First-principles data

* hexagonal MoP, at 4 GPa: DFT-r2SCAN DOS within ~0.2 eV of EF 0.359 states/eV per atom, mean carrier speed at the Fermi energy 6.600 10⁵ m/s, Drude plasma energy ħω_p averaged over directions 5.598 eV, ħω_p,ab 5.273 eV, Drude ħω_p (c-axis component) 6.196 eV, directionally averaged resistivity–mean free path product 11.33 10⁻¹⁶ Ω m²
* fcc Au: PBE+D3 DOS within ~0.2 eV of EF 0.284 states/eV per atom, mean carrier speed at the Fermi energy 13.42 10⁵ m/s, Drude plasma energy ħω_p averaged over directions 8.935 eV, directionally averaged resistivity–mean free path product 8.408 10⁻¹⁶ Ω m²; vs expt.: plasma energy = 9.03 eV
* TaN in P-62m, at 3 GPa: DFT-r2SCAN DOS within ~0.2 eV of EF 0.084 states/eV per atom, Drude plasma energy ħω_p averaged over directions 3.268 eV, ħω_p,ab 3.283 eV, Drude ħω_p (c-axis component) 3.239 eV, directionally averaged resistivity–mean free path product 35.97 10⁻¹⁶ Ω m², basal-plane ρλ 34.60 10⁻¹⁶ Ω m²
* indium scandium oxide (InScO₃) in Pm3̄m, constrained to the InAlO₃ lattice: DFT-r2SCAN DOS within ~0.2 eV of EF 0.244 states/eV per atom
* lanthanum cobalt germanide (LaCo₂Ge₂) in I4/mmm, (101) face, slab thickness = 11.4 Å: DFT-r2SCAN DOS within ~0.2 eV of EF 0.839 states/eV per atom
* WMoNSi in Pmm2: r²SCAN+SOC DOS within ~0.2 eV of EF 0.388 states/eV per atom, mean carrier speed at the Fermi energy 3.844 10⁵ m/s
* B2 AuMg in Pm3̄m: DFT-PBEsol DOS within ~0.2 eV of EF 0.272 states/eV per atom, mean carrier speed at the Fermi energy 13.03 10⁵ m/s, Drude plasma energy ħω_p averaged over directions 8.809 eV, directionally averaged resistivity–mean free path product 8.780 10⁻¹⁶ Ω m²
* Ru-Ir compound RuIr in R3̄m, constrained to the RuNi lattice: rSCAN DOS within ~0.2 eV of EF 0.728 states/eV per atom, mean carrier speed at the Fermi energy 8.551 10⁵ m/s
* lanthanum ruthenium silicide (LaRuSi) in P4/nmm: DFT-r2SCAN DOS within ~0.2 eV of EF 0.699 states/eV per atom, Drude plasma energy ħω_p averaged over directions 3.526 eV, ħω_p,ab 3.305 eV, Drude ħω_p (c-axis component) 3.933 eV, directionally averaged resistivity–mean free path product 15.45 10⁻¹⁶ Ω m², basal-plane ρλ 17.52 10⁻¹⁶ Ω m²
* ordered Ti₀.₅Hf₀.₅C in I4₁/amd: DFT-PBE DOS within ~0.2 eV of EF 0.142 states/eV per atom
* Ti-Al compound TiAl₃ in I4/mmm, constrained to the VAl₃ lattice: DFT (LDA) DOS within ~0.2 eV of EF 0.419 states/eV per atom, mean carrier speed at the Fermi energy 4.603 10⁵ m/s
* B2AlP2As in P3m1: WC DOS within ~0.2 eV of EF 0.228 states/eV per atom
* fluorite-type ScH₂: DFT-PBE DOS within ~0.2 eV of EF 0.241 states/eV per atom, mean carrier speed at the Fermi energy 5.491 10⁵ m/s
* scandium carbide (Sc₂C) in P3̄m1: AM05 DOS within ~0.2 eV of EF 0.889 states/eV per atom, mean carrier speed at the Fermi energy 2.160 10⁵ m/s
* B19 IrW, +0.75% (001) biaxial strain: DFT-PBE DOS within ~0.2 eV of EF 0.627 states/eV per atom, mean carrier speed at the Fermi energy 5.699 10⁵ m/s, strain energy 3.543 meV atom⁻¹, mean biaxial stress (tension positive) 5.032 GPa
* Ni-Rh-Al compound NiRhAl in P3m1: DFT-PBE DOS within ~0.2 eV of EF 0.607 states/eV per atom, mean carrier speed at the Fermi energy 4.363 10⁵ m/s, Drude plasma energy ħω_p averaged over directions 5.229 eV, ħω_p,ab 5.895 eV, Drude ħω_p (c-axis component) 3.539 eV, directionally averaged resistivity–mean free path product 9.176 10⁻¹⁶ Ω m²
* B2 CuPd in Pm3̄m, -1.5% (110) biaxial strain: DFT-PBEsol (remark: doubtful) DOS within ~0.2 eV of EF 0.679 states/eV per atom
* strontium aluminum silicide (SrAl₂Si₂) in P3̄m1: PBE+SOC DOS within ~0.2 eV of EF 0.135 states/eV per atom
* Sc₂SeTe₂ in R3̄m: DFT (LDA) DOS within ~0.2 eV of EF 0.132 states/eV per atom
* TiNbMoAl5 in P4/mmm: DFT-PBEsol DOS within ~0.2 eV of EF 0.587 states/eV per atom
* Be in P63/mmc, -2.4% uniaxial strain along [0001]: PBE+D3(BJ) DOS within ~0.2 eV of EF 0.052 states/eV per atom
* rocksalt YSe: DFT-PBE DOS within ~0.2 eV of EF 0.516 states/eV per atom, mean carrier speed at the Fermi energy 8.149 10⁵ m/s, Drude plasma energy ħω_p averaged over directions 6.316 eV, directionally averaged resistivity–mean free path product 10.82 10⁻¹⁶ Ω m²
* YCI in C2/m, two-dimensional (2D) nanosheet, 1L: r²SCAN+D3(BJ) DOS within ~0.2 eV of EF 0.314 states/eV per atom
* body-centered cubic Nb, at 3 GPa: WC DOS within ~0.2 eV of EF 1.471 states/eV per atom, mean carrier speed at the Fermi energy 5.775 10⁵ m/s
* A15 IrMo₃: DFT-r2SCAN (remark: doubtful) DOS within ~0.2 eV of EF 1.020 states/eV per atom
* strontium indium vanadium oxide (SrInVO₄) in I4mm, at 5 GPa: SCAN (remark: doubtful: a missing or small moment may come from starting with too little spin, or none) DOS within ~0.2 eV of EF 0.321 states/eV per atom
* Hf-Ni compound Hf₂Ni in I4/mcm: DFT (LDA) DOS within ~0.2 eV of EF 0.960 states/eV per atom
* B1 LaSe, +1.5% equibiaxial strain in (001), other strain components zero: DFT-r2SCAN DOS within ~0.2 eV of EF 0.588 states/eV per atom, mean carrier speed at the Fermi energy 7.002 10⁵ m/s, Drude plasma energy ħω_p averaged over directions 5.528 eV, ħω_p,ab 5.467 eV, Drude ħω_p (c-axis component) 5.649 eV, directionally averaged resistivity–mean free path product 12.09 10⁻¹⁶ Ω m²
* 211 MAX phase AlTi₂C, -0.75% (0001) biaxial strain: DFT-PBE DOS within ~0.2 eV of EF 0.361 states/eV per atom, strain energy 1.809 meV atom⁻¹, mean biaxial stress (tension positive) -2.586 GPa
* Ru-Cu-Al compound Ru₂CuAl in Fm3̄m: r²SCAN+SOC DOS within ~0.2 eV of EF 1.143 states/eV per atom, mean carrier speed at the Fermi energy 3.612 10⁵ m/s
* Rh-Cu-Ti compound RhCuTi₂ in P4/mmm: DFT-PBEsol DOS within ~0.2 eV of EF 1.166 states/eV per atom, mean carrier speed at the Fermi energy 2.065 10⁵ m/s, isotropic shear modulus μ (Hill approximation) 40.36 GPa, Young's modulus E in the Hill approximation 112.5 GPa, elastic stiffness coefficient c11 203.4 GPa, elastic stiffness coefficient c12 164.3 GPa
* lanthanum gold germanide (LaAuGe) in P6₃mc, +0.8% strain applied along the [0001] axis: DFT-PBEsol (remark: doubtful) DOS within ~0.2 eV of EF 0.201 states/eV per atom